DFT results

DFT (r2SCAN) predicts that CuGe2As3(010) (#9) (remark: on (010), next to As and Ge) has a H2 dissociation barrier starting from the gas-phase molecule at the r2SCAN level of 0.545 eV, a transition-state energy ETS for dissociative adsorption of H2 (r²SCAN) of 0.55 eV and a r2SCAN dissociative adsorption energy of H2 (adjacent fragments) of -0.81 eV.